La3Si6N11 [P4bm, No. 100], site: La1 / an estimate of Ce³⁺'s light (r2SCAN+U ΔSCF and a learned potential's force constants, scaled to measurement) / estimated Ce³⁺ 5d→4f emission energy: 2.37 eV
calcium ferrite-type CaAl2O4 / an estimate of Ce³⁺'s light (r2SCAN+U ΔSCF and a learned potential's force constants, scaled to measurement) / estimated Ce³⁺ 5d→4f emission energy: 2.29 eV
LiBaGa2AlN4 [P42/m] / an estimate of Ce³⁺'s light (r2SCAN+U ΔSCF and a learned potential's force constants, scaled to measurement) / estimated Ce³⁺ 5d→4f emission energy: 2.06 eV